Simulation summary

We ran r2SCAN on RuPt4Ni3 (I4/mmm) (remark: another spin order may be lower) and found that its total spin moment is 5.10 μB per formula unit.
When Ti3O5 (P2/c, #13) is calculated with r2SCAN+U, the total spin moment is 0.00 μB per formula unit.
We ran r2SCAN on MnSb3 (Im-3, #204) and found that its total spin moment is 0.00 μB per formula unit.
When Co2TaSi (Fm-3m, #225) is calculated with r2SCAN, the total spin moment is 2.94 μB per formula unit.
We ran PBEsol on Hf2TcH (I-4m2, #119) and found that its total spin moment is 0.00 μB per formula unit.
We ran HSE06 on Ni2Ag3 (I4/mmm, #139) (remark: doubtful: the cell isn't fully relaxed; another spin order may be lower) and found that its total spin moment is 1.95 μB per formula unit.
When Sr4O3F2 (R-3m, #166) is calculated with r2SCAN, the total spin moment is 0.00 μB per formula unit.
When RhGe2 (Fm-3m, #225) is calculated with r2SCAN, the total spin moment is 0.00 μB per formula unit.
When CuInZrTe4 (Pm, #6) is calculated with r2SCAN+rVV10, the total spin moment is 0.00 μB per formula unit.
We ran PBE on LiMn2Se4 (Fd-3m, #227) (remark: another spin order may be lower) and found that its total spin moment is 6.90 μB per formula unit.
When CuNiF6 (R-3) is calculated with r2SCAN+U, the total spin moment is 1.00 μB per formula unit.
We ran r2SCAN+rVV10 on LiY3SiSe6S (P21) and found that its total spin moment is 0.00 μB per formula unit.
We ran PBEsol on MAX-phase Hf2SnN and found that its total spin moment is 0.00 μB per formula unit.
We ran r2SCAN+rVV10 on LiNbO3-type MgSnO3 and found that its total spin moment is 0.00 μB per formula unit.
When Zn4TeS3 (R3m, #160) is calculated with r2SCAN, the total spin moment is 0.00 μB per formula unit.
We ran r2SCAN on Mn2ZrSe4 (P-1, #2) (remark: another spin order may be lower) and found that its total spin moment is 9.82 μB per formula unit.